First-principles data

HSE06 run on RbBiIn2Br6 (R3) finished: calculated band gap = 3.14 eV
r2SCAN + SOC run on SrS (Pm-3m, No. 221), free carriers (electrons) finished: absolute Seebeck coefficient S(T = 300 K) at doping level N = 1e+18 cm⁻³ = -470 μV/K, absolute Seebeck coefficient S(T = 300 K) at doping level N = 1e+19 cm⁻³ = -276 μV/K, absolute Seebeck coefficient S(T = 300 K) at doping level N = 1e+20 cm⁻³ = -109 μV/K, absolute Seebeck coefficient S(T = 300 K) at doping level N = 1e+21 cm⁻³ = -43 μV/K